Calculated properties

We ran the study of adsorption in HSE06 (starting from r2SCAN's structures) on the (1 1 0) surface of copper tantalum oxide CuTaO3 (space group #12) and found that its ΔE_ads(CO) at the HSE06 level is -0.47 eV.